Simulation summary

With r2SCAN+rVV10, we obtain for monoclinic Sr2GaGeP (space group P21/m, monoclinic) an effective mass of electrons of 0.48 m_e. Calculations on Cs3Bi(PO4)2 (space group P-3m1) with r2SCAN yield an effective mass of electrons of 0.61 m_e. With r2SCAN, we obtain for Pr6MoO12 (space group R-3) an effective mass of electrons of 10.00 m_e. With r2SCAN+rVV10, we obtain for orthorhombic K2SnBr4 (space group P21212, orthorhombic) an effective mass of electrons of 0.73 m_e. Calculations on rhombohedral ScAuTe2 (space group R-3m, rhombohedral) with SCAN yield an effective mass of electrons of 0.25 m_e. With r2SCAN, we obtain for cubic Bi3Al5S12 (space group Ia-3d, cubic) an effective mass of electrons of 2.00 m_e. Calculations on tetragonal Zn2SnS4 (space group I-42m, tetragonal) with r2SCAN yield an effective mass of electrons of 0.30 m_e. Calculations on trigonal La3Al2MoO9 (space group P-3m1, trigonal) with r2SCAN+U yield an effective mass of electrons of 0.65 m_e. With r2SCAN+rVV10, we obtain for monoclinic Tl2PbPuS4 (space group P2/m, monoclinic) an effective mass of electrons of 16.00 m_e. Calculations on orthorhombic C6H4Ag2N8 (space group Pna21, orthorhombic) with r2SCAN+rVV10 yield an effective mass of electrons of 5.30 m_e. With r2SCAN+rVV10, we obtain for monoclinic UH2I2Cl2 (space group C2/m, monoclinic) an effective mass of electrons of 12.00 m_e. Calculations on rock-salt CsI with r2SCAN+rVV10 yield an effective mass of electrons of 0.36 m_e. As measured, CsI (CsCl type, Pm-3m) has an electron mass of 0.42 m_e (band mass, not polaron mass). Calculations on triclinic C8H24N4O20P4 (space group P-1, triclinic) with r2SCAN+rVV10 yield an effective mass of electrons of 17.00 m_e. Calculations on C6H10N4O6 (space group C2/c) with r2SCAN+rVV10 yield an effective mass of electrons of 20.00 m_e. Calculations on triclinic C12H9Br2IN2Zn (space group P-1, triclinic) with r2SCAN+rVV10 yield an effective mass of electrons of 5.50 m_e. Calculations on TiNBr (space group R-3m) with r2SCAN+D3(BJ) yield an effective mass of electrons of 1.27 m_e. Calculations on orthorhombic Rb3K3Te2F2 (space group Fmmm, orthorhombic) with r2SCAN+D3(BJ)-ATM yield an effective mass of electrons of 0.29 m_e. With HSE06, we obtain for rhombohedral Ca4N2BrI (space group R-3m, rhombohedral) an effective mass of electrons of 0.54 m_e. With r2SCAN+U, we obtain for Rb2MnF6 (space group Fm-3m) an effective mass of electrons of 4.70 m_e. With HSE06, we obtain for monoclinic MgSnSbAs (space group Cc, monoclinic) an effective mass of electrons of 0.08 m_e. With TM, we obtain for orthorhombic Sr3SSe2 (space group Immm, orthorhombic) (remark: doubtful) an effective mass of electrons of 0.40 m_e. Calculations on monoclinic LaPdF7 (space group P21/c, monoclinic) with r2SCAN yield an effective mass of electrons of 16.00 m_e. Calculations on TlAuSe (space group Cmcm) with r2SCAN yield an effective mass of electrons of 0.28 m_e. With BEEF-vdW, we obtain for trigonal CdSnTeO6 (space group P312, trigonal) an effective mass of electrons of 0.24 m_e.